Simulation summary

## calcium manganese oxide (Ca$_{5}$Mn$_{8}$O$_{13}$) (#160)
r²SCAN+U results
unit-cell volume (hexagonal axes): 932.9 Å³
number of atoms in the cell: 78
volume per atom: 11.96 Å³

## zinc-blende ZnSe (#216)
DFT-PBE results
unit cell volume: 194.7 Å³
number of formula units Z: 4

## Sb$_{2}$Se$_{2}$BrCl (#8)
PET-OMat-S+D3(BJ) (machine-learned potential) results
cell volume: 692.3 Å³
number of formula units Z: 4
volume per atom: 28.84 Å³

## intermetallic VPd$_{2}$Zn (#69)
DFT-PBEsol results
unit cell volume: 222.1 Å³
number of atoms in the cell: 16
volume per atom: 13.88 Å³

## BaAu$_{2}$SnSeS$_{3}$ (#1)
SevenNet-0 (machine-learned potential) results
conventional cell volume (Z = 1): 225.7 Å³

## CsCoGe2O6 (P-31m)
r²SCAN+U results
cell volume V (10 atoms): 150.3 Å³

## Ir2Rh3Al5 (P4/mmm)
MACE-MPA-0 (machine-learned potential) results
unit cell volume (Z = 1): 135.6 Å³

## P$_{2}$NBrCl$_{6}$ (#15)
r²SCAN+D4 results
unit cell volume: 1135 Å³
number of formula units Z: 4

## BaAg$_{2}$SiTe$_{3}$Se (#35)
WC results
cell volume: 931.5 Å³
number of formula units Z: 4

## SrLi$_{4}$CTe (#160)
AM05 results
cell volume V (hexagonal axes, Z = 3): 375.9 Å³

## Ta5NbN6 (Imm2)
DFT-PBE results
unit cell volume: 277.0 Å³
number of formula units Z: 2

## intermetallic Zr$_{2}$CoZn (#123)
PET-OMat-S (machine-learned potential) results
remark: not the ground state
unit-cell volume (4 atoms): 69.36 Å³

## LaCoAlCmO6 (R3)
r²SCAN+U results
unit cell volume (hexagonal axes): 324.3 Å³
number of atoms in the cell: 30

## indium (#225)
PET-OMat-S (machine-learned potential) results
unit cell volume (4 atoms): 110.1 Å³
volume per atom: 27.52 Å³

## lithium tantalum niobium oxide (Li$_{2}$TaNbO$_{6}$) (#44)
DFT-PBEsol results
cell volume (20 atoms): 246.1 Å³
volume per atom: 12.30 Å³

## CsAlGeO$_{4}$ (#4)
DFT (r2SCAN) results
cell volume (28 atoms): 484.1 Å³

## silver palladium oxide (Ag$_{2}$PdO$_{2}$) (#71)
PET-MAD-S 1.6 (machine-learned potential) results
cell volume V: 137.0 Å³
number of formula units Z: 2
volume per atom: 13.70 Å³

## HfSn3S4Se4 (Pm)
PBE+D3(BJ) results
unit cell volume (12 atoms): 287.5 Å³
volume per atom: 23.96 Å³

## lanthanum palladium oxide (La$_{2}$Pd$_{2}$O$_{5}$) (#84)
r²SCAN+rVV10 results
conventional cell volume (18 atoms): 250.6 Å³

## KYTe2 (R3m)
BLYP results
conventional cell volume (hexagonal axes, Z = 3): 462.5 Å³

## double perovskite cesium silver indium bromide
PBE+D3 results
volume of the unit cell: 1388 Å³
number of formula units Z: 4
volume per atom: 34.71 Å³

## lithium barium strontium iodide (Li$_{2}$BaSrI$_{6}$) (#38)
DFT (r2SCAN) results
unit cell volume: 717.6 Å³
number of formula units Z: 2
volume per atom: 35.88 Å³

## lithium barium silver phosphide (LiBa$_{2}$AgP$_{2}$) (#187)
hybrid DFT (HSE06) results
unit cell volume: 154.7 Å³
number of formula units Z: 1

## W4Ru2CoCu (Amm2)
DFT-PBEsol results
volume of the conventional unit cell (Z = 2): 222.0 Å³